In2(CO3)3 (R-3c) by DFT-HSE06 -> cell volume V (hexagonal axes) 1116 Å³, number of atoms in the cell 84, volume per atom 13.28 Å³
Tb4NiZn (F-43m) by DFT-PBE -> unit cell volume 2372 Å³, number of formula units Z 16, volume per atom 24.71 Å³
ScPd4CuGa2 (P4/mmm) by DFT-PBEsol -> unit cell volume 116.2 Å³, number of formula units Z 1
SnGeS2 (P21/m) by rev-vdW-DF2 -> unit cell volume 183.0 Å³, number of atoms in the cell 8
SrNiAl2 (Cmcm) by DFT-PBEsol -> volume of the conventional unit cell 323.7 Å³, number of atoms in the cell 16, volume per atom 20.23 Å³
BaSr2CoSi2O8 (P-3m1) by PBEsol+U -> unit cell volume (14 atoms) 181.7 Å³
SrGa2H6 (R3m) by PET-MAD-S 1.6+D3(BJ) (machine-learned potential) -> volume of the conventional unit cell (hexagonal axes) 391.2 Å³, number of atoms in the cell 27, volume per atom 14.49 Å³
Ge9As2Te9 (R3m) by r2SCAN+rVV10 -> unit cell volume (hexagonal axes, Z = 3) 1651 Å³, volume per atom 27.51 Å³
Ta8Ni (I4/mmm) by EAM (force field) -> unit cell volume 310.5 Å³, number of formula units Z 2
Cr2Mn3Al (P4/mmm) by DFT-PBEsol -> volume of the conventional unit cell 66.53 Å³, number of atoms in the cell 6
Li4AuCl5 (C2/m) by r2SCANh -> unit cell volume 1094 Å³, number of formula units Z 6, volume per atom 18.23 Å³
Ti3Nb (Fm-3m) by MACE-MPA-0 (machine-learned potential) -> volume of the conventional unit cell (16 atoms) 276.1 Å³
2H-GaAs by SCAN -> unit cell volume (4 atoms) 90.94 Å³, volume per atom 22.73 Å³
orthorhombic tridymite (SiO2) (C2221) by non-SCC DFTB (tight binding) -> unit cell volume 333.8 Å³, number of formula units Z 8, volume per atom 13.91 Å³
Ti3Ni4Bi2Sb2 (I-42m) by DFT-r2SCAN -> unit-cell volume (22 atoms) 416.5 Å³, volume per atom 18.93 Å³
bcc W by PET-OMAD-S (machine-learned potential) -> cell volume V 31.41 Å³, number of atoms in the cell 2